[DFT-r2SCAN] monoclinic Bi2MgS4 (C2/m): calculated energy gap = 1.98 eV
[r2SCAN+rVV10] monoclinic C18H6Mn3O12 (P2_1/c): calculated energy gap = 1.42 eV
[r2SCAN+rVV10] B2 potassium chloride: calculated energy gap = 5.87 eV; vs lab value: KCl (NaCl structure, Fm-3m): band gap = 8.5 eV (approximate value)
[DFT-PBEsol] antiperovskite Cu4N: calculated energy gap = 0.00 eV
[DFT-HSE06] PtCuAsS2 (Cmc21) (remark: doubtful): calculated energy gap = 0.57 eV
[DFT-HSE06] monoclinic LaAtBr2 (P2_1/m): calculated energy gap = 3.45 eV
[DFT-HSE06] tetragonal Co2AuCu (P4/mmm): calculated energy gap = 0.00 eV
[HSE06@PBE] ferruccite (sodium tetrafluoroborate), +2.4% uniaxial strain along [001], other dimensions held: calculated energy gap = 10.22 eV
[DFT-HSE06] monoclinic Bi3Ga5O12 (Pm): calculated energy gap = 3.21 eV
[DFT-r2SCAN] NiPt3Si (Pmma): calculated energy gap = 0.00 eV
[DFT-r2SCAN] tetragonal calcium uranate (CaUO4) (I4_1/amd), no spin: calculated energy gap = 1.58 eV
[r2SCAN+D3(BJ)] trigonal In2GaAl3As6 (P31m): calculated energy gap = 1.24 eV